We ran PET-MAD-S 1.6+D3(BJ) (machine-learned potential) on a two-dimensional (2D) nanosheet of ordered W0.5Mo0.5S2 (Pmma) (thickness 1 layer) and found that its cleavage energy Ecl is 0.48 J/m^2.
We ran PBE+D3(BJ) on a two-dimensional (2D) nanosheet of ScSbSe2Te (R3m) (2 layers thick) and found that its cleavage energy Ecl is 0.56 J/m^2.
We ran PBE+D3(BJ) on a two-dimensional (2D) nanosheet of TiVTe4 (P2/m) (2 layers thick) and found that its cleavage energy Ecl is 0.67 J/m^2.
We ran PBE+D3(BJ) on a two-dimensional (2D) nanosheet of platinum(IV) sulfide (P-3m1) (2 layers thick) and found that its cleavage energy Ecl is 0.61 J/m^2.
We ran rev-vdW-DF2 on a sheet of CdH2O2 (P-3m1) (4 layers) and found that its cleavage energy Ecl is 0.48 J/m^2.
When a sheet of SnGeBi4Te8 (C2/m) (2 layers) is calculated with rVV10, the cleavage energy Ecl is 0.42 J/m^2.
We ran PET-OMat-S+D3(BJ) (machine-learned potential) on a two-dimensional (2D) nanosheet of 3R-tungsten disulphide (R3m) (thickness 1 layer) and found that its cleavage energy Ecl is 0.53 J/m^2.
When a two-dimensional (2D) nanosheet of CdI2-type nickel dioxide (2 layers thick) is calculated with LDA, the cleavage energy Ecl is 0.40 J/m^2.
We ran PBE+D3(BJ) on a two-dimensional (2D) nanosheet of niobium disulphide (R-3m) (thickness 1 layer) and found that its cleavage energy Ecl is 0.52 J/m^2.
We ran PBE+D3(BJ) on a two-dimensional (2D) nanosheet of InAlSe2Te (Cm) (thickness 1 layer) and found that its cleavage energy Ecl is 0.32 J/m^2.
When a two-dimensional (2D) nanosheet of ordered Sn0.5Ge0.5F2 (P21) (2 layers thick) is calculated with LDA (remark: doubtful: it includes the strain energy of another functional's geometry), the cleavage energy Ecl is 0.38 J/m^2.
When a two-dimensional (2D) nanosheet of ordered In0.5Ga0.5Se (R3m) (2 layers thick) is calculated with MACE-MPA-0+D3(BJ) (machine-learned potential), the cleavage energy Ecl is 0.33 J/m^2.
When a two-dimensional (2D) nanosheet of AsPS3 (P21/c) (2 layers thick) is calculated with PBE+D3(BJ), the cleavage energy Ecl is 0.36 J/m^2.
When a sheet of 1T-FeCl2 (P-3m1) (3 layers) is calculated with rev-vdW-DF2, the cleavage energy Ecl is 0.25 J/m^2.
We ran PBEsol+D3 on a two-dimensional (2D) nanosheet of LiO4I (I41/a) (thickness 1 layer) and found that its cleavage energy Ecl is 0.77 J/m^2.
When a two-dimensional (2D) nanosheet of boron arsenide (P63/mmc) (2 layers thick) is calculated with vdW-DF-cx, the cleavage energy Ecl is 0.38 J/m^2.
When a two-dimensional (2D) nanosheet of tantalum(IV) sulfide (R-3m) (thickness 1 layer) is calculated with PBE+D3(BJ), the cleavage energy Ecl is 0.56 J/m^2.
When a two-dimensional (2D) nanosheet of BiSbSe3 (R3m) (2 layers thick) is calculated with PET-MAD-S 1.6+D3(BJ) (machine-learned potential), the cleavage energy Ecl is 0.37 J/m^2.
When a two-dimensional (2D) nanosheet of NbSSe (R3m) (2 layers thick) is calculated with PBE+D3(BJ), the cleavage energy Ecl is 0.61 J/m^2.
We ran PBE+D3(BJ) on a two-dimensional (2D) nanosheet of In6Se5S (Cm) (thickness 1 layer) and found that its cleavage energy Ecl is 0.31 J/m^2.
We ran PBE+D3(BJ) on a two-dimensional (2D) nanosheet of 1T'-molybdenum ditelluride (2 layers thick) and found that its cleavage energy Ecl is 0.61 J/m^2.
We ran PET-MAD-S 1.6+D3(BJ) (machine-learned potential) on a two-dimensional (2D) nanosheet of TiPt2S2Se4 (Cm) (2 layers thick) and found that its cleavage energy Ecl is 0.47 J/m^2.
When a two-dimensional (2D) nanosheet of ordered GaTe0.5Se0.5 (P3m1) (2 layers thick) is calculated with PBE+D3(BJ), the cleavage energy Ecl is 0.32 J/m^2.
We ran LDA on a two-dimensional (2D) nanosheet of boron phosphide (P63/mmc) (3 layers thick) and found that its cleavage energy Ecl is 0.18 J/m^2.
We ran rev-vdW-DF2 on a two-dimensional (2D) nanosheet of GeBi2Te4 (R-3m) (thickness 1 layer) and found that its cleavage energy Ecl is 0.33 J/m^2.
We ran LDA on a two-dimensional (2D) nanosheet of germanium monosulfide (R3m) (2 layers thick) and found that its cleavage energy Ecl is 0.89 J/m^2.
When a two-dimensional (2D) nanosheet of ordered GaSe0.5S0.5 (R3m) (2 layers thick) is calculated with PET-OMAD-S+D3(BJ) (machine-learned potential), the cleavage energy Ecl is 0.47 J/m^2.
When a two-dimensional (2D) nanosheet of boron nitride (P-6m2) (2 layers thick) is calculated with optB88-vdW, the cleavage energy Ecl is 0.46 J/m^2.
We ran PBE+D3(BJ) on a two-dimensional (2D) nanosheet of WSTe (R3m) (thickness 1 layer) and found that its cleavage energy Ecl is 0.67 J/m^2.
When a sheet of GeSb2Se2Te2 (R3m) (2 layers) is calculated with optB88-vdW, the cleavage energy Ecl is 0.43 J/m^2.
We ran PBE+D3(BJ) on a two-dimensional (2D) nanosheet of ordered BiSbS0.5Te0.5Se2 (Pm) (2 layers thick) and found that its cleavage energy Ecl is 0.42 J/m^2.
When a two-dimensional (2D) nanosheet of graphite (carbon) (P63/mmc) (2 layers thick) is calculated with LDA (remark: doubtful: the reference from which the result counts may be unsound), the cleavage energy Ecl is 0.13 J/m^2.